Simulation summary

r²SCAN gives the (111) face of Heusler MgNi2Sn (terminated by Mg over Ni and, on the other side, terminated by Ni over Sn) a mean surface energy of 1.37 J/m² and a mean tensile surface stress averaged over directions of 1.8 N/m.
r²SCAN gives the (10-11) face of rhombohedral Ti2FeNiSb2 (R3m, no. 160) (terminated by Fe over Ti and, on the other side, terminated by Sb over Ti and Ni) a mean surface energy of 2.12 J/m² and a mean tensile surface stress averaged over directions of 0.5 N/m.
r²SCAN gives the (021) face of orthorhombic Zr3NiO (Cmcm, no. 63) (terminated by half a layer of Zr over O and, on the other side, terminated by half a layer of Zr over Ni) a mean surface energy of 2.06 J/m² and a mean tensile surface stress averaged over directions of 1.9 N/m.
r²SCAN gives the (0001) face of hexagonal ScRu6P4 (P-6m2, no. 187) (terminated by Ru3P3 over ScRu3P and, on the other side, terminated by ScRu3P over Ru3P3) a mean surface energy of 2.49 J/m² and a mean tensile surface stress averaged over directions of 1.8 N/m.
r²SCAN predicts that the (100) face of tetragonal Y3ScAg4 (P4/mmm, no. 123) (terminated by half a layer of Ag over Y3Sc) has a mean surface energy of 1.32 J/m² and a mean tensile surface stress averaged over directions of 0.8 N/m.
r²SCAN predicts that the (110) surface of Zr8Si (I4/mmm) (ending in Zr2Si over Zr and, on the other side, ending in Zr over 2 Zr) has a mean surface energy of 1.55 J/m² and a mean tensile surface stress averaged over directions of 2.4 N/m.
r²SCAN predicts that the (0001) face of trigonal Ti6Pb2O (P-3m1, no. 164) (terminated by O over Pb and, on the other side, terminated by Pb over 3 Ti) has a mean surface energy of 1.23 J/m² and a mean tensile surface stress averaged over directions of 1.1 N/m.
r²SCAN predicts that the (100) face of C15 Laves phase BaPt2 (terminated by Ba over 2 Pt and, on the other side, terminated by 2 Pt over Ba) has a mean surface energy of 1.07 J/m² and a mean tensile surface stress averaged over directions of 1.8 N/m.
r²SCAN gives the (001) face of tetragonal Tb2MgGe2 (P4/mbm, no. 127) (terminated by 2 Tb over MgGe2 and, on the other side, terminated by MgGe2 over 2 Tb) a mean surface energy of 1.75 J/m² and a mean tensile surface stress averaged over directions of 0.3 N/m.
r²SCAN predicts that the (101) face of tetragonal YMn2Si2 (I4/mmm, no. 139) (terminated by Y over Mn and, on the other side, terminated by Mn over Si) has a mean surface energy of 1.92 J/m² and a mean tensile surface stress averaged over directions of -0.6 N/m.
r2SCAN+rVV10 gives the (0001) surface of HgSnSe (P3m1) (ending in half a plane of Hg over Sn and, on the other side, ending in half a plane of Hg over Se) a mean surface energy of 0.54 J/m² and a mean tensile surface stress averaged over directions of 1.4 N/m.
r²SCAN predicts that the (01-1) face of triclinic Nb3S5 (P1, no. 1) (terminated by half a layer of Nb over 5 S) has a mean surface energy of 0.70 J/m² and a mean tensile surface stress averaged over directions of 0.0 N/m.